Calculated properties

RPBE gives InGaBSb3 [P3m1] a conventional cell volume of 176.5 Å³, a number of atoms in the cell of 6 and a volume per atom of 29.42 Å³.
LAK predicts that AlTa [#198] has a conventional cell volume (Z = 4) of 140.7 Å³.
r²SCAN+D3(BJ) gives TiSn2S6 [C2/m] a conventional cell volume (18 atoms) of 395.2 Å³.
PBE gives Al2Cu2Co [#160] a conventional cell volume (hexagonal axes) of 197.3 Å³ and a number of formula units Z of 3.